According to r2SCAN+rVV10, Rb4AgCl7 (C2/m) has a formation energy from the elements of -1.7 eV per atom.
According to r2SCAN, Fe9ZnSi2 (I4/mmm) has a formation energy from the elements of -0.1 eV per atom.
According to r2SCAN, Y2ScRh3 (P4/mmm) has a formation energy from the elements of -0.9 eV per atom.
At the optB88-vdW level, Cs2AgAuTe2 (P-6m2) shows a formation energy from the elements of -0.7 eV per atom.
According to r2SCAN, CaPdIn3 (Pnma) has a formation energy from the elements of -0.6 eV per atom.
According to r2SCAN, Zr3RhIr2Al3 (P-62m) has a formation energy from the elements of -1.0 eV per atom.
At the r2SCAN+rVV10 level, Ca2MgSn2S5 (R-3m) shows a formation energy from the elements of -1.4 eV per atom.
At the MACE-MPA-0 (machine-learned potential) level, FeCo5Ge2 (I4/mmm) shows a formation energy from the elements of -0.1 eV per atom.
According to SevenNet-l3i5 (machine-learned potential), Fe2NiIrGe8 (Immm) has a formation energy from the elements of -0.1 eV per atom.
According to r2SCAN, K2Ti2S5 (C2/c) has a formation energy from the elements of -1.6 eV per atom.
At the r2SCAN level, Co7NiSi16 (Fm-3m) shows a formation energy from the elements of -0.4 eV per atom.
At the r2SCAN level, HoOsB4 (Pbam) shows a formation energy from the elements of -0.7 eV per atom.
According to PBEsol, ZrTiAg (P4/nmm) has a formation energy from the elements of -0.1 eV per atom.
According to HSE06, ScRhGa5 (P4/mmm) has a formation energy from the elements of -0.7 eV per atom.
At the SevenNet-l3i5 (machine-learned potential) level, CoFe3PdNi3 (Imm2) shows a formation energy from the elements of 0.0 eV per atom.
At the r2SCAN level, BaMg2Si2 (P21/m) shows a formation energy from the elements of -0.4 eV per atom.
At the PBEsol level, Ag4Sn (I4/m) shows a formation energy from the elements of 0.0 eV per atom.
At the r2SCAN level, Na2Ga2O2SeS (Pm) shows a formation energy from the elements of -1.6 eV per atom.
At the HSE06 level, Mg2GaVO6 (R3) (remark: doubtful: it includes the strain energy of another functional's geometry) shows a formation energy from the elements of -2.5 eV per atom.
Experimentally, NbGe2 (P6222) has a formation enthalpy of -20.8 kcal/mol (298 K). According to r2SCAN, niobium digermanide (Cmcm) (spin-restricted) has a formation energy from the elements of -0.2 eV per atom.
According to r2SCAN, LiBe2H3(BH4)2 (I-4) has a formation energy from the elements of -0.2 eV per atom.
According to r2SCAN, HfTiNbPd (P4mm) has a formation energy from the elements of -0.3 eV per atom.
According to PBEsol+D3(BJ), silver aluminium telluride (P42/m) has a formation energy from the elements of -0.1 eV per atom.
At the WC level, AgVF6 (R-3) shows a formation energy from the elements of -2.4 eV per atom.
Experimentally, U3Si (I4/mcm) has a formation enthalpy of -22 kcal/mol (298 K). At the vdW-DF-cx level, tetragonal triuranium silicide shows a formation energy from the elements of -0.2 eV per atom.
According to LDA, Ba2AgP (R-3m) (remark: doubtful: it includes the strain energy of another functional's geometry) has a formation energy from the elements of -0.6 eV per atom.
At the r2SCAN level, La2BiAsO6 (Cmc21) shows a formation energy from the elements of -2.5 eV per atom.
At the HSE06+D3(BJ) level, Sb5AsP6 (P31m) shows a formation energy from the elements of 0.2 eV per atom.
At the PBEsol level, Nb2In7N (R-3m) shows a formation energy from the elements of -0.2 eV per atom.
At the r2SCAN level, In4NPAs2 (P-4m2) shows a formation energy from the elements of -0.2 eV per atom.
According to r2SCAN, MgRu5 (Pbcm) has a formation energy from the elements of 0.0 eV per atom.
At the r2SCAN level, Ba14Au6N3 (P3m1) shows a formation energy from the elements of -0.6 eV per atom.